Computed values

compound  symmetry  case  theory  remark  result
bilayer strontium ruthenate  #68  -  r²SCAN  -  crystal density 6.09 g/cm3
As4Ba2In2Sr  #12  -  HSE06 with spin–orbit coupling  -  600 K intrinsic carrier concentration 4.7e+16 cm^-3; 900 K intrinsic carrier concentration 1e+18 cm^-3
ClLi10N3  #187  -  r²SCAN  -  crystal density 1.38 g/cm3
Sr5N3  C2/m  (100) surface  r²SCAN  on (100), C next to Sr, H to N and Sr  r²SCAN barrier height E_b for dissociative chemisorption of gaseous CH4 0.37 eV; energy of the CH4 dissociation transition state with the r2SCAN functional 0.37 eV